formula	symmetry	method	result
monoclinic Ti6In2O	C2/m, #12	DFT (PBEsol)	unit cell volume (18 atoms) 282.8 Å³; volume per atom 15.71 Å³
Ce2RhIn8	P4/mmm	r2SCAN meta-GGA	volume of the conventional unit cell (Z = 1) 269.5 Å³; volume per atom 24.50 Å³
CoCu	R-3m	EAM (force field)	unit cell volume (hexagonal axes) 68.64 Å³; number of formula units Z 3; volume per atom 11.44 Å³
RuBi2	C2/m	DFT (PBEsol)	cell volume (12 atoms) 296.0 Å³; volume per atom 24.66 Å³
monoclinic Sr2GeBr6	P2_1/c, #14	r²SCAN+rVV10	unit cell volume 546.3 Å³; number of formula units Z 2; volume per atom 30.35 Å³
triclinic C24H28B2N4Ni	P-1, #2	r²SCAN+rVV10	cell volume (Z = 1) 529.2 Å³
Ta2WB4	Immm	r2SCAN meta-GGA	unit-cell volume (14 atoms) 141.4 Å³
trigonal In5BN6	P3m1, #156	DFT (PBEsol)	unit cell volume 168.1 Å³; number of atoms in the cell 12
tetragonal VCr2Co4Rh	I4/mmm, #139	DFT (PBEsol)	unit cell volume (Z = 2) 175.3 Å³
rhombohedral K3BN2	R-3m, #166	r²SCAN+rVV10	volume of the unit cell (hexagonal axes) 327.8 Å³; number of formula units Z 3
monoclinic Sc3Y3AlN7	Cm, #8	r2SCAN meta-GGA	volume of the unit cell 350.2 Å³; number of formula units Z 2
ZrPdIn5	P4/mmm	DFT (PBEsol)	volume of the conventional unit cell (7 atoms) 151.5 Å³; volume per atom 21.64 Å³
monoclinic ScTi7As8	Cm, #8	r2SCAN meta-GGA	unit cell volume (32 atoms) 566.3 Å³
monoclinic TlTaOI4	C2, #5	r²SCAN+rVV10	cell volume V 446.9 Å³; number of formula units Z 2
orthorhombic lithium thiogallate	Fdd2, #43	PET-OMat-S (machine-learned potential)	cell volume (32 atoms) 654.8 Å³
orthorhombic Ge3Se2S	Pnma, #62	r²SCAN+rVV10	volume of the unit cell (Z = 4) 548.4 Å³; volume per atom 22.85 Å³
hexagonal silicon carbide	P6_3/mmc, #194	r2SCAN meta-GGA	unit cell volume 33.21 Å³; number of formula units Z 2; volume per atom 8.303 Å³
Al2Cu	Pmmm	r2SCAN meta-GGA	cell volume V (6 atoms) 85.50 Å³
monoclinic CaFeO2Br	C2/m, #12	r²SCAN+U	cell volume (20 atoms) 345.2 Å³; volume per atom 17.26 Å³
HgCd2Zn3Te6	P3m1	DFT (PBEsol)	volume of the unit cell (Z = 1) 372.2 Å³; volume per atom 31.01 Å³
NaCl-type sodium bromide	-	DFT (PBE)	cell volume (8 atoms) 219.9 Å³
orthorhombic Y11Al20MoO48	F222, #22	r²SCAN0	unit cell volume (Z = 4) 3379 Å³; volume per atom 10.56 Å³
rhombohedral Sn3PF3	R3c, #161	r2SCAN meta-GGA	unit cell volume (hexagonal axes, 42 atoms) 878.6 Å³
NiCu3As2	P-4m2	DFT-LDA	conventional cell volume (6 atoms) 77.88 Å³